DFT results

compound  symmetry  theory  V/N [Å3/atom]
Ca₁₂Sn₃SiO₄  P4/mmm, No. 123  r²SCAN  22.1